First-principles data

Q: What does DFT (r2SCAN) give for rhombohedral CdZnIn₄O₈ [R3m]?
A: The energy above hull is 50 meV/atom, the cohesive energy is 4.18 eV/atom and the density is 6.84 g/cm³.

Q: What does DFT (r2SCAN) give for trigonal AlPaTiO₆ [P3̄1c]?
A: The energy above hull is 14 meV/atom, the cohesive energy is 7.03 eV/atom, the density is 6.54 g/cm³ and the formation energy with spin-orbit coupling is -3.524 eV/atom.

Q: What does r2SCAN+rVV10 give for tetragonal BaLa₂ZnO₅ [I4/mcm]?
A: The density is 6.82 g/cm³, the energy above competing phases is -29 meV/atom and the cohesive energy is 6.09 eV/atom.

Q: What does DFT (r2SCAN) give for monoclinic Sr₃BiAlO₆ [P2₁/c]?
A: The electron effective mass is 1.10 electron masses.

Task: estimate the DFT (r2SCAN) result for Tb2Ni2In [P4/mbm].
Answer: shear modulus 39.4 GPa, Young's modulus 103 GPa, Poisson ratio 0.31, density 9.23 g/cm³, hydrostatic bulk modulus 88.1 GPa and universal anisotropy index 0.41

Q: What does DFT (r2SCAN) give for monoclinic Ba₂AlSi [P2₁/m]?
A: The plasma frequency is 1.58 eV, the rms Fermi velocity is 2.90 ×10⁵ m/s, the resistivity times mean free path is 65.3 ×10⁻¹⁶ Ω m², the lowest plasma frequency is 0.75 eV, the highest plasma frequency is 2.11 eV and the resistivity times mean free path along best axis is 40.1 ×10⁻¹⁶ Ω m².

Q: What does revPBE+D3 give for alpha-titanium aluminum carbide 312?
A: The isotropic shear modulus is 146 GPa, the isotropic Young's modulus is 343 GPa, the isotropic Poisson's ratio is 0.177, the elastic constant C11 is 388 GPa, the elastic constant C12 is 81.6 GPa and the elastic constant C13 is 80.3 GPa.
In the lab, it shows a shear modulus of 124 GPa, a Young's modulus of 297 GPa and a Poisson's ratio of 0.2.

Task: estimate the hybrid DFT (HSE06) result for the fluorine self-interstitial in rhombohedral barium hexafluorostannate [R3̄].
Answer: transition level above valence band (+1/0) 1.47 eV, transition level below conduction band (+1/0) 6.37 eV, transition level above valence band (0/-1) 2.69 eV and transition level below conduction band (0/-1) 5.16 eV

Task: estimate the DFT (r2SCAN) result for tetragonal CaNi₄Cu₈ [I4/mmm].
Answer: nearest neighbours (Ni–Ni) 2.36 Å, nearest neighbours (Ni–Cu) 2.39 Å, nearest neighbours (Cu–Cu) 2.45 Å and nearest neighbours (Ca–Cu) 2.92 Å

Task: estimate the DFT (r2SCAN) result for tetragonal W₂Cr [I4/mmm].
Answer: unscreened plasma energy of free electrons 6.63 eV, sunlight absorbed by an opaque piece 37 %, daylight through a 10 nm film 15 %, width of hyperbolic range 0.00 eV and mean interband ε2 from 800 to 2500 nm 29

Q: What does DFT (r2SCAN) give for monoclinic Ti₂Nb₃Cu₂ [C2/m]?
A: The nearest neighbours (Cu–Cu) is 2.61 Å, the nearest neighbours (Ti–Cu) is 2.63 Å, the nearest neighbours (Nb–Cu) is 2.64 Å and the nearest neighbours (Nb–Nb) is 2.74 Å.

Q: What does r2SCAN+rVV10 give for cubic CsLiSeO₄ [F4̄3m]?
A: The formation energy is -1.59 eV per atom.

Task: estimate the rev-vdW-DF2 result for TiP-type HfAs.
Answer: density 10.70 g/cm³, energy above competing phases -159 meV/atom and states at Fermi level 0.28 per eV per atom

Task: estimate the DFT (r2SCAN) result for the (100) surface of cubic La₄MgIr [F4̄3m] (terminated by 2 Ir over 2 La).
Answer: work function 3.04 eV

Task: estimate the DFT (r2SCAN) result for tetragonal rubidium tetraperoxoniobate [I4̄2m].
Answer: highest phonon frequency 911 cm-1, mean phonon frequency 310 cm-1, Debye temperature of the mean phonon frequency 594 K, widest phonon gap 269 cm-1, zero point energy 57.6 meV/atom and isochoric specific heat at 298 K 0.501 J/(g K)

Q: What does r2SCAN+rVV10 with HSE06 band edges give for a tellurium vacancy in orthorhombic CdZn₄Te₄Se [Imm2] (4d position, fractional coordinates 0, 0.1, 0.28)?
A: The transition level above valence band (+2/0) is 0.72 eV, the transition level below conduction band (+2/0) is 1.31 eV, the transition level above valence band (0/-2) is 1.59 eV and the transition level below conduction band (0/-2) is 0.43 eV.

Task: estimate the DFT (r2SCAN) result for tetragonal Nb₄CoGe [P4/mcc] (remark: metallic, and in good metals electrons carry most of the heat).
Answer: bulk over shear modulus 1.81, longitudinal sound speed 6.27 km/s, transverse sound speed 3.54 km/s, mean sound speed 3.93 km/s, Debye temperature 462 K and minimum lattice thermal conductivity 1.2 W/(m K)

Task: estimate the DFT (r2SCAN) result for Zr2NiIr3Si4 [P-4m2].
Answer: volume 15.3 Å³ per atom

Q: What does DFT (r2SCAN) give for hexagonal NbRhGe [P6̄m2]?
A: The electrons per atom (filled shells, Nb 4d) is 4.2, the band centre from the Fermi level (filled shells, Nb 4d) is -2.75 eV, the electrons per atom (filled shells, Rh 4d) is 8.3, the band centre from the Fermi level (filled shells, Rh 4d) is -3.29 eV, the electrons per atom (filled shells, Ge 4s) is 1.3 and the band centre from the Fermi level (filled shells, Ge 4s) is -9.58 eV.

Q: What does DD-RSH-CAM give for rhombohedral AgLiSn₂Br₆ [R3] (constrained to the NaLiSn₂Br₆ lattice)?
A: The calculated smallest direct gap is 4.617 eV.

Task: estimate the DFT (r2SCAN) result for the (131) surface of Ca5As4P4 [C2/m] (ending in P over As).
Answer: calculated gap at face 1.00 eV

Task: estimate the r2SCAN+rVV10 result for Ba2P2S6 [P21/c] (at 300 K).
Answer: lattice thermal conductivity within one 100 nm grain (a) 0.96 W/(m K), lattice thermal conductivity within one 100 nm grain (b) 0.72 W/(m K) and lattice thermal conductivity within one 100 nm grain (c) 1.2 W/(m K)

Q: What does r2SCAN+rVV10 give for monoclinic Na₃Ca₂TaSe₆ [C2/m]?
A: The mean Bader charge (Na) is 0.86 e, the mean Bader charge (Ca) is 1.47 e, the mean Bader charge (Ta) is 2.07 e and the mean Bader charge (Se) is -1.26 e.

Task: estimate the DFT (r2SCAN) result for Y2IrInC [P4/mmm].
Answer: states at Fermi level with spin-orbit coupling 0.45 per eV per atom

Q: What does Tersoff (force field) give for trigonal GeSi₅ [P3m1]?
A: The volume is 20.4 Å³ per atom.

Task: estimate the DFT-PBEsol result for Zr2N2O [I4/mmm] (remark: doubtful).
Answer: electron effective mass 0.32 electron masses

Task: estimate the r2SCAN with HSE06 band edges result for oxygen-site nitrogen in barytocalcite barium calcium carbonate (4f site at (0.35, 0.54, 0.11), at the chemical potential limit giving the lowest defect formation energy).
Answer: formation energy with Fermi level at valence band top (charge +1) 1.75 eV, formation energy with Fermi level at valence band top (charge 0) 2.61 eV and formation energy with Fermi level at valence band top (charge -1) 5.32 eV

Q: What does r2SCAN+U give for MnSiF6 [R-3]?
A: The field gradient Vzz (Mn) is -0.48 ×10²¹ V/m², the field gradient's asymmetry (Mn) is 0.00, the quadrupole coupling size (Mn) is 3.86 MHz, the highest NQR line (Mn) is 1.16 MHz, the field gradient Vzz (Si) is -0.094 ×10²¹ V/m² and the field gradient's asymmetry (Si) is 0.00.

Q: What does DFT (r2SCAN) give for orthorhombic CeRhGe [Pnma]?
A: The interband ε2 (3 eV) is 16 and the interband ε2 (5 eV) is 9.1.

Task: estimate the r2SCAN+rVV10 result for orthorhombic LiBaTmTe₃ [Cmcm].
Answer: electron density of states mass 0.46 m_e, effective density of conduction states at 300 K 7.9e+18 per cm³, distance to the next conduction band 0.51 eV, hole mass 0.51 m_e, hole density of states mass 0.62 m_e and effective density of valence states at 300 K 1.2e+19 per cm³

Q: What does r2SCAN + SOC give for trigonal Bi₂TeSCl₂ [P3m1]?
A: The r2SCAN gap with the coupling is 0.42 eV.

Q: What does EAM (force field) give for tetragonal Zr₈Co₂FeNi [P422] (remark: doubtful: it relaxed to a cell whose proportions differ from the given one's by over 8%)?
A: The lowest optical phonon at the zone centre (negative if imaginary) is 97.37 cm⁻¹.